Computed values

[PET-OMat-S+D3(BJ) (machine-learned potential)] β-HgS (F-43m, no. 216), (110) slab, 18.7-Å-thick slab: surface energy = 0.4 J/m²
[r2SCAN+rVV10] CsCl-type RhY, (110) slab: surface energy = 1.6 J/m²
[r²SCAN] clinocervantite (SbO2), (001) slab, 6.5-Å-thick slab (remark: doubtful: it includes the strain energy of another functional's geometry): surface energy = 1.4 J/m²
[MACE-MPA-0 (machine-learned potential)] RbRu2Ge2 (Fddd), (010) surface, 10.6 Å film: surface energy = 1.1 J/m²
[r²SCAN] ZnSc3O (Pm-3m, no. 221), (110) slab: surface energy = 1.7 J/m²
[r2SCAN+rVV10] In8Pt3 (Pm-3m, no. 221), (100) slab: surface energy = 1.1 J/m²
[r²SCAN] Be2Ta3 (P4/mbm, no. 127), (201) slab: surface energy = 3.0 J/m²
[PBEsol] rutile VO2, (001) slab, 7.1-Å-thick slab (remark: doubtful: it includes the strain energy of another functional's geometry): surface energy = 1.4 J/m²
[r2SCAN+rVV10] PaFrO3 (Pm-3m, no. 221), (211) slab: surface energy = 1.0 J/m²
[EAM (force field)] Al5Cu4Au (Cm, no. 8), (010) slab, 4.1-Å-thick slab: surface energy = 1.1 J/m²
[PBE] BaAlSi (P63/mmc), (10-13) surface: surface energy = 0.7 J/m²
[r²SCAN] AlScMgO4 (R3m, no. 160), (10-11) slab: surface energy = 1.3 J/m²
[r²SCAN] LiMgTa4O12 (Pmmm), (110) surface: surface energy = 1.1 J/m²
[r2SCAN+rVV10] L12 Pd3Ti, (221) slab: surface energy = 2.3 J/m²
[PBEsol] Li3As (P6/mmm), (11-20) surface, 6.8 Å film (remark: doubtful: it includes the strain energy of another functional's geometry): surface energy = 0.6 J/m²
[r2SCAN+rVV10] AuRaSb (P63/mmc, no. 194), (10-10) slab: surface energy = 0.8 J/m²